DFT results

Calculations on half-Heusler YNiSb (-1.6% equibiaxial strain in (001)) with DFT-r2SCAN (remark: doubtful) yield an electron effective mass of 0.77 m_e. Calculations on Sr6PtAu3 [P21/c] with DFT-r2SCAN yield an avg. Bader charge (Sr) of 1.27 e, an avg. Bader charge (Pt) of -2.14 e and an avg. Bader charge (Au) of -1.83 e. With DFT-r2SCAN, we obtain for Ti3Nb2Rh [Cmmm] a volume per atom of 16 A^3/atom. Calculations on Se on I's site in HfI4 [C2/c] (site 8f at 0.06 0.12 0.62) with r²SCAN+rVV10 with HSE06 band edges yield a ZPL position for electron capture by a center of charge 0 of 2.04 eV, a Franck–Condon relaxation energy on electron trapping by the 0 charge state of 0.72 eV, a mean phonon energy of the q → q − 1 electron-capture transition with q = 0 of 16 meV, a S (Huang–Rhys, lower bound) for e⁻ capture at q = 0 of 44.7, a classical energy barrier to non-radiative electron capture by the defect in charge state 0 of 0.61 eV and a free-to-bound emission peak (radiative electron capture, initial q = 0) of 1.32 eV. Calculations on ScMn6Ge6 [Immm] with DFT-r2SCAN yield a Sc-site Vzz of -2.03 ×10²¹ V/m², a Sc-site field-gradient asymmetry parameter of 0.13, a Sc quadrupolar coupling constant CQ (absolute value) of 10.8 MHz and a highest zero-field quadrupole resonance frequency of the Sc nuclei of 2.32 MHz. Calculations on interstitial H in wurtzite GaN [P63mc] with DFT-HSE06 yield a metastable ε(0/−) − Ev of 2.01 eV and a metastable Ec − ε(0/−) of 1.18 eV. Calculations on Mg2NiPdO6 [R3] with TM (remark: doubtful) yield an electron effective mass of 4.55 m_e. Calculations on an O monovacancy (V_O) in Zr5Ti7O24 [Pc] (Wyckoff position 2a (0.06, 0.34, 0.33)) with r²SCAN with HSE06 band edges (remark: further charges may be stable) yield a N_unpaired (q = +2) of 0.00, a N_unpaired (q = +1) of 1 and a N_unpaired (q = 0) of 0.00.